DFT results

When Fe3CoPt4 in No. 12 is calculated with PBEsol (remark: another spin order may be lower), the magnetic moment is 12.36 μB/formula unit.